Computed values

Task: estimate the r2SCAN meta-GGA result for Li2AgSn2 (I41/amd).
Answer: net moment 0.0 μB/atom

Task: estimate the DFT (PBEsol) result for FeZnSSe (Cm).
Answer: net moment 0.0 μB/atom